{"compound": "O-Zr-Si glass (16.7 at.% Zr and 16.7 at.% Si, balance O)", "system": "C_Si center, site-averaged", "method": "HSE06", "remark": "this method failed its lab check; a learned potential made the glass; only 3 of 6 sites gave a value", "effective on-site correlation energy U at charge -1 [eV]": -1.91}
{"compound": "Pb3(PO4)2", "space_group": "C2/c", "system": "(100) surface, ending in half a plane of Pb over O", "method": "r2SCAN", "theoretical E_g(surface) [eV]": 3.86}
{"compound": "Tl2Ga2S3Se", "space_group": "R3m", "method": "rev-vdW-DF2", "remark": "doubtful: the gap is so narrow that the bands may be crossed or inverted", "theoretical E_g (direct) [eV]": 0.137}
{"compound": "C24H16Mo3N4O9", "space_group": "C2", "method": "r2SCAN+rVV10", "E_hull [meV per atom]": 193, "cohesive energy [eV per atom]": 5.52, "calculated density [g cm⁻³]": 2.06}